Computed values

| Formula | Space group | System | Theory | Remark | Result |
|---|---|---|---|---|---|
| Pd8Cu2Ag | C2/m | - | r²SCAN | - | Pd 4d contribution to N(EF) in states per eV per Pd atom 1.28; Cu 3d contribution to N(EF) in states per eV per Cu atom 0.38; Ag 4d contribution to N(EF) in states per eV per Ag atom 0.15 |
| Ca3Al2As4 | C2/c | As-site vacancy (V_As), on the 8f position with (x, y, z) = (0.15, 0.09, 0.94) | DD-RSH-CAM | further charges may be stable | charge-state transition level (-/3-) referenced to the VBM 1.78 eV; charge-state transition level (-/3-) under the CBM 0.09 eV |